TaCu3TeS3 (#160)
functional: DFT-r2SCAN
wavenumber of the most intense Raman band: 417 cm⁻¹
area % of the strongest Raman peak: 20
Raman efficiency dS/dΩ of the most intense line: 1000 ×10⁻⁹ per cm per sr
total Raman efficiency S_tot: 5000 ×10⁻⁹ per cm per sr
⟨ε∞⟩: 6.53

GaInMgSe4 (#82)
functional: r2SCAN+rVV10 and r2SCAN
wavenumber of the most intense Raman band: 128 cm⁻¹
area % of the strongest Raman peak: 46
Raman efficiency dS/dΩ of the most intense line: 1900 ×10⁻⁹ per cm per sr
total Raman efficiency S_tot: 4200 ×10⁻⁹ per cm per sr
⟨ε∞⟩: 5.80

cubic Laves phase Cr2Hf
functional: DFT-r2SCAN
wavenumber of the most intense Raman band: 138 cm⁻¹

MgP6N12H4 (#64)
functional: DFT-r2SCAN
wavenumber of the most intense Raman band: 3382 cm⁻¹
area % of the strongest Raman peak: 21
Raman efficiency dS/dΩ of the most intense line: 110 ×10⁻⁹ per cm per sr
total Raman efficiency S_tot: 550 ×10⁻⁹ per cm per sr
⟨ε∞⟩: 3.81

ordered Mg0.25Zn0.75Se (#121)
functional: DFT-r2SCAN
wavenumber of the most intense Raman band: 98 cm⁻¹
area % of the strongest Raman peak: 41
Raman efficiency dS/dΩ of the most intense line: 35 ×10⁻⁹ per cm per sr
total Raman efficiency S_tot: 85 ×10⁻⁹ per cm per sr
⟨ε∞⟩: 5.76